DFT results

We ran PBEsol on Lu<sub>10</sub>NP [P2/m] and found that its cell volume (12 atoms) is 295.5 Å³.
We ran r2SCAN+U+rVV10 on Rb3Ag2VBr9 [P-3m1] and found that its cell volume (15 atoms) is 456.0 Å³.
We ran r2SCAN on Sr2Au [Pnnm] and found that its cell volume (6 atoms) is 249.3 Å³.
When GaInY [P-62m] is calculated with r2SCAN, the cell volume is 206.2 Å³ and the number of formula units Z is 3.
We ran rVV10 on Hf2AsTe2 [C2/m] and found that its cell volume is 266.0 Å³ and its number of atoms in the cell is 10.
When Co<sub>4</sub>GaMn<sub>3</sub> [Imm2] is calculated with r2SCAN, the cell volume is 195.5 Å³ and the number of formula units Z is 2.
We ran AM05 on Ru2FeSn [Fm-3m] and found that its cell volume (16 atoms) is 230.7 Å³.
When CrSiAs [C2/m] is calculated with r2SCAN, the cell volume is 170.3 Å³ and the number of formula units Z is 4.
When BiLi<sub>3</sub>Te [P4/nmm] is calculated with r2SCAN+rVV10, the cell volume is 233.9 Å³, the number of atoms in the cell is 10 and the volume per atom is 23.39 Å³.
We ran PET-OMat-S (machine-learned potential) on Hf2NbCN2 [Imm2] and found that its cell volume is 140.6 Å³ and its number of atoms in the cell is 12.
We ran LDA on AlNi<sub>2</sub>Sr [R-3m] and found that its cell volume (hexagonal axes, 12 atoms) is 223.0 Å³.
When AlSi<sub>5</sub>Zr<sub>3</sub> [Cmcm] is calculated with r2SCAN, the cell volume is 610.9 Å³ and the number of formula units Z is 4.
We ran PBEsol+D3(BJ) on Ga<sub>3</sub>InSb<sub>4</sub> [P-4m2] and found that its cell volume is 232.2 Å³, its number of formula units Z is 1 and its volume per atom is 29.02 Å³.
When CsH<sub>4</sub>LiMg [Pm] is calculated with r2SCAN, the cell volume is 851.8 Å³, the number of atoms in the cell is 56 and the volume per atom is 15.21 Å³.
When FeKO<sub>2</sub> [C2] is calculated with r2SCAN+U, the cell volume (Z = 6) is 428.6 Å³.
When I<sub>2</sub>Mg<sub>2</sub>S<sub>3</sub>Sb<sub>2</sub>Se [Cm] is calculated with r2SCAN+SOC, the cell volume (20 atoms) is 528.1 Å³ and the volume per atom is 26.41 Å³.